Calculated properties

strontium vanadium oxide SrV6O11 in Cc, monoclinic
functional: r2SCAN+U
width of the fully spin-polarized energy window below the VBM: 0.03 eV
opposite-spin conduction band edge above the CBM: 0.81 eV

strontium arsenide SrAs3 in C2/m, monoclinic
functional: DFT-PBEsol
near-Fermi-level density of states (DOS, window half-width ≈ 0.2 eV): 0.131 states/eV per atom

La2(HPO3)3·2H2O in P-1, triclinic
functional: DFT-HSE06
theoretical VBM–CBM gap: 7.45 eV

lithium calcium germanide LiCa2Ge3 in Pnnm, orthorhombic
functional: DFT-r2SCAN
400–700 nm absorption cross section per volume of a sphere in water in the small-particle limit: 10 μm²/μm³
700–1350 nm absorption cross section per volume of a sphere in water in the small-particle limit: 7.2 μm²/μm³

Sr3Pt4Sn4 intermetallic in I-43m, cubic
functional: DFT-r2SCAN
density of states at the Fermi energy including spin-orbit interaction: 0.54 per eV per atom

ZnGa2Se2S2 in C2, electrons
functional: HSE06 + SOC
thermopower at 300 K for a doping level of 1e+18 cm⁻³: -293 μV K⁻¹
thermopower at 300 K for a doping level of 1e+19 cm⁻³: -121 μV K⁻¹
thermopower at 300 K for a doping level of 1e+20 cm⁻³: -33 μV K⁻¹

neodymium iron germanide NdFeGe2 in P-1, triclinic
functional: DFT-r2SCAN
mean Nd Bader volume: 20.4 Å3
mean Fe Bader volume: 13.9 Å3
mean Ge Bader volume: 21.6 Å3

silver aluminum iodide AgAlI4 in I-4, tetragonal
functional: r2SCAN+rVV10
n-type DOS effective mass: 0.36 mₑ
effective DOS Nc (T = 300 K): 5.3e+18 cm^-3
energy distance from the lowest conduction band to the next: 0.68 eV
effective mass of a hole (m*h): 1.8 mₑ
valence-band density-of-states effective mass: 4.4 mₑ
effective density of states for holes at T = 300 K: 2.3e+20 cm^-3

defect chalcopyrite In2HgTe4
functional: DFT-r2SCAN
remark: signs depend on the cell's orientation
nonlinear optical coefficient d14: 144 pm/V
nonlinear optical coefficient d31: -20.6 pm/V

rhenium oxide Re2O7 in P2_12_12_1, orthorhombic
functional: r2SCAN+rVV10
me* along a: 2.3 mₑ
electron effective mass me* along the b direction: 24 mₑ

C5H11CoNO7S in P21
functional: r2SCAN+rVV10
ratio of bulk modulus to shear modulus: 2.42
longitudinal acoustic velocity: 4.53 km/s
vt: 2.34 km/s
vm: 2.62 km/s
Debye temperature: 376 K
minimum lattice thermal conductivity κ_min: 1.2 W m⁻¹ K⁻¹

BaPr2CuO5 in P4/mbm
functional: DFT-r2SCAN
shear modulus of elasticity: 63.0 GPa
Young's modulus: 163 GPa
Poisson's ratio: 0.29
volumetric mass density: 6.96 g/cm^3
bulk modulus of elasticity: 131 GPa
universal anisotropy index A^U: 0.30

bismuth tin fluoride Bi2SnF8 in C2/m, monoclinic, 119Sn Mössbauer spectrum
functional: DFT-r2SCAN
tin isomer shift referenced to SnO2 or CaSnO3: 4.70 mm/s
quadrupole splitting (QS) at the Sn site: -0.63 mm/s
EFG tensor eigenvalue Vzz for Sn: 7.45 ×10²¹ V/m²
Sn-site field-gradient asymmetry parameter: 0.35

strontium gallium phosphide SrGaP in Pnma, orthorhombic, (010) face, 9.1 Å thin film
functional: HISS+SOC
remark: doubtful: it includes the strain energy of another functional's geometry
specific surface energy: 0.89 J/m²

potassium scandium hafnium selenide K3Sc3HfSe8 in R-3m, rhombohedral
functional: r2SCAN+rVV10
mean Bader charge on potassium atoms: 0.80 e
mean Bader charge on scandium atoms: 1.82 e
mean Bader charge on hafnium atoms: 2.13 e
mean Bader charge on selenium atoms: -1.25 e

bismuth gold oxide Bi4Au2O9 in P-42_1c, tetragonal
functional: DFT-r2SCAN
volumetric mass density: 9.85 g/cm^3
energy above the lowest-energy combination of other phases: 14 meV atom⁻¹
cohesive energy per atom: 3.71 eV per atom

Sc3AsTe2 in C2/c, monoclinic
functional: DFT-r2SCAN
shear modulus of elasticity: 42.8 GPa
Young's modulus: 107 GPa
Poisson's ratio: 0.25
volumetric mass density: 5.40 g/cm^3
bulk modulus of elasticity: 71.6 GPa
universal anisotropy index A^U: 0.66

NiPd2Zn3 in P4/mmm
functional: DFT-r2SCAN
unscreened Drude plasma energy: 6.60 eV
minimum principal-axis bare plasma energy ħω_p,min: 5.95 eV
first (lowest) plasmon energy: 11.80 eV
localised surface plasmon Q factor (−ε1/ε2) for 633 nm light: 0.56
solar absorptance αs (opaque): 34 %
visible light transmittance of a 10 nm film: 35 %

magnesium vanadium chloride Mg3VCl8 in R-3m, rhombohedral
functional: r2SCAN+U+rVV10
mean Mg Bader volume: 5.4 Å3
mean V Bader volume: 11.3 Å3
mean Cl Bader volume: 29.5 Å3

NbMo in Cmmm, (010) surface
functional: RPBE
RPBE ΔE_ads(*H): -0.77 eV
RPBE ΔE_ads(*N): -1.62 eV
RPBE adsorption energy difference E_ads(H) − E_ads(N): 0.85 eV

SrCaPt2Zn2 intermetallic in P-3m1, trigonal
functional: DFT-r2SCAN
theoretical VBM–CBM gap: 0.00 eV

strontium silver scandium selenide SrAgScSe3 in C2/m, monoclinic
functional: DFT-r2SCAN
shear modulus of elasticity: 26.6 GPa
Young's modulus: 69.1 GPa
Poisson's ratio: 0.30
volumetric mass density: 5.36 g/cm^3
bulk modulus of elasticity: 57.7 GPa
universal anisotropy index A^U: 0.12

barium strontium bismuth oxide Ba4SrBi3O12 in Im-3m, cubic
functional: DFT-r2SCAN
barium 5d density of states at the Fermi energy per eV per barium atom: 0.003
strontium 4d density of states at the Fermi energy per eV per strontium atom: 0.076
bismuth 6s density of states at the Fermi energy per eV per bismuth atom: 0.24
bismuth 6p density of states at the Fermi energy per eV per bismuth atom: 0.032
oxygen 2p density of states at the Fermi energy per eV per oxygen atom: 0.14

Ba2Pt2Zn intermetallic in Fdd2, orthorhombic
functional: DFT-r2SCAN
CIELAB lightness: 71
a* value: 4
CIE b*: 4
CIELAB chroma C*: 6